formula & space group & functional & total magnetic moment [μB/formula unit] \\
\hline
BaV$_3$O$_8$ & P2$_1$/m & r²SCAN & 0.00 \\